At the PBEsol level, Sn$_{2}$ZnF$_{6}$ (Immm) shows a unit cell volume (Z = 2) of 267.1 Å³ and a volume per atom of 14.84 Å³.